Simulation summary

B₄CO₄ [No. 82], at 10 gigapascals by GGA-PBEsol => min. optical phonon freq. at Γ (imag. as negative) 490.2 cm-1, average κL at 300 K 209.9 W/m-K, basal-plane (⊥ c) lattice thermal conductivity at T = 300 K 209.8 W/m-K, c-axis κ_lat at 300 K 210.2 W/m-K, isotopically pure lattice thermal conductivity κ_pure at 300 K, averaged over x, y and z 228.6 W/m-K
tungsten diselenide (WSe₂) [No. 187] by r²SCAN shifted to the HSE06 gap+SOC => calculated onset energy in excess of the band gap Eg 0.24 eV, direct absorption edge (α = 10 μm⁻¹) 2.22 eV, direct-transition absorption coefficient α(589 nm) 6.7 per μm, theoretical maximum power conversion efficiency of a 0.5 μm thick solar cell from direct absorption 24.0 %
C16H12Br2CuN8 [P-1] by HSE => calculated lowest direct bandgap 2.99 eV
PtFe₆Ni₇ [No. 123], at 1.5 gigapascals by GGA-PBEsol => magnetic moment per atom 1.43 μ_B/atom
R-3m Ba3As2O8(0001) on P42/mnm SnO2(101), fit 2 by r²SCAN+rVV10 => separation work 0.477 J m-2, shortest distance across the interface 2.92 Å, interface dipole Δ -0.957 eV
LaCuC [No. 12] by r²SCAN => plasma energy 3.52 eV, Fermi velocity vF (rms) 3.94 ×10⁵ m/s, ρλ 17.3 ×10⁻¹⁶ Ω m², ωp,min 2.74 eV, ωp,max 3.95 eV, ρλ product along the best axis 14.5 ×10⁻¹⁶ Ω m²
lanthanum manganite (LaMnO₃) [No. 15] by r²SCAN => Curie point Tc 535 K, magnetic transition temperature from mean-field theory (MFT) 731 K, Curie–Weiss temperature 731 K; vs measured: LaMnO3 (Pnma): Curie-Weiss temperature = 40 K; LaMnO3 (rhombohedral, R-3c): Curie temperature = 258 K
yttrium nickelate (YNiO₃) [No. 14] by r²SCANh => magnetic moment per atom 0.20 μ_B/atom
Na₄WO₅ [No. 12] by r²SCAN => volume 11.9 Å^3/atom
TlPrMo₂O₈ [No. 126], 300 K by r²SCAN => κL 1.1 W/m-K, isotopically pure lattice thermal conductivity 1.2 W/m-K, phonon thermal conductivity κph in grains of size 100 nm 1.1 W/m-K, lattice component of thermal diffusivity 0.57 mm²/s, CV 2.00 MJ/(m³ K), heat-capacity-weighted phonon–phonon linewidth in per cent of frequency 4.3
NiAs-type magnesium telluride [No. 194], substitutional N impurity at the Te site, at the chemical potential limit most favorable to the defect by r²SCAN+rVV10 with HSE06 band edges (remark: further charges may be stable) => energy of formation for net charge +1 with the electron chemical potential at the VBM 2.94 eV, energy of formation for net charge 0 with the electron chemical potential at the VBM 2.58 eV, energy of formation for net charge -1 with the electron chemical potential at the VBM 2.86 eV
Ca₃ZnMnO₆ [No. 167] by r²SCAN+U => energy above the ground-state hull 0.0 meV/atom, density ρ 4.40 g/cc